Computed values

Hg$_2$AsI$_2$ (space group P-1, No. 2), at 6 GPa by r2SCAN+D3(BJ) -> lowest zone-center optical phonon frequency (negative if imaginary) 29.96 cm^-1
Cu$_8$As$_2$P (space group Immm, No. 71) by DFT-r2SCAN -> avg. Bader vol. (Cu) 11.6 Å^3, avg. Bader vol. (As) 18.7 Å^3, avg. Bader vol. (P) 15.3 Å^3
Rb6Cr7Te10 (space group Amm2) by DFT-r2SCAN -> net magnetic moment μ 0.00 μB/atom
Ti2Nb8Rh (space group C2/m) by DFT-r2SCAN -> Fermi-level DOS projected onto Ti 3d orbitals (per eV per Ti atom) 1.65, Fermi-level DOS projected onto Nb 4d orbitals (per eV per Nb atom) 1.10, Fermi-level DOS projected onto Rh 4d orbitals (per eV per Rh atom) 0.35
TiNb4Te2S6 (space group P63/mmc) by DFT-PBEsol -> bulk modulus K 94 GPa
LaRu$_2$CP (space group Cmcm, No. 63), Mössbauer hyperfine parameters of 99Ru by DFT-r2SCAN -> Ru isomer shift relative to Ru metal -0.30 mm/s, Ru quadrupole interaction eQV_zz 0.34 mm/s, zz component of the Ru electric-field-gradient tensor in its principal axis system 4.44 ×10²¹ V/m², (V$_{xx}$ − V$_{yy}$)/V$_{zz}$ at the Ru site 0.80
NiMgAs (space group F-43m, No. 216) by DFT-r2SCAN -> bulk modulus K 104 GPa
CrThS$_3$ (010) (space group Pnma, No. 62), outermost layer a half layer of Cr, subsurface S by DFT-r2SCAN -> half the trace of the surface stress tensor (tensile positive) -0.7 N/m
HgZnTe$_2$ (space group Pmn2$_1$, No. 31) by r2SCAN+rVV10 -> E_above_hull 18 meV per atom, cohesion energy 2.19 eV per atom, density 6.93 g cm⁻³, formation energy with SOC -0.334 eV per atom
AgMgIrCl6 (space group P-31c) by DFT-r2SCAN -> calculated minimum vertical gap between the valence and conduction bands 2.21 eV, calculated band gap with SOC 2.09 eV
KTiCl$_3$ (space group P1, No. 1) by r2SCAN+U+rVV10 -> effective mass of holes in the a direction 6.7 m₀
BaI$_2$·2H$_2$O (space group C2/c, No. 15) by DFT-r2SCAN -> elastic stiffness constant C$_{46}$ 0.9 GPa
TiOs$_3$Be$_8$ (space group P3m1, No. 156) by DFT-r2SCAN -> Fermi-level DOS projected onto Ti 3d orbitals (per eV per Ti atom) 0.54, Fermi-level DOS projected onto Os 5d orbitals (per eV per Os atom) 0.89
LiGeNO (space group R3m, No. 160) by DFT (LDA) -> conduction-band effective mass 0.27 m₀
InGaS$_3$ (space group Cmc2$_1$, No. 36) by r2SCAN and r2SCAN+rVV10 (remark: signs depend on the cell's orientation) -> linear EO (Pockels) coefficient r$_{23}$ -3.07 pm/V, linear EO (Pockels) coefficient r$_{33}$ 0.87 pm/V, linear EO (Pockels) coefficient r$_{13}$ -0.75 pm/V, linear EO (Pockels) coefficient r$_{42}$ -0.73 pm/V, linear EO (Pockels) coefficient r$_{51}$ 0.34 pm/V
Sc$_3$NbO (space group Pm-3m, No. 221), neutral antisite niobium on the scandium sublattice (NbSc), 40-atom simulation cell, with respect to the elemental phases by DFT-PBEsol -> ΔE$_f$ 0.26 eV